Formula  Method  Ideal work of separation [J/m^2]  Shortest distance across the interface [Å]  Potential step due to the interface dipole [eV]
P6$_3$mc ZnO(11$\bar{2}$0) on I$\bar{4}$2d ZnGeP$_2$(100)  r2SCAN+rVV10  1.49  1.79  0.654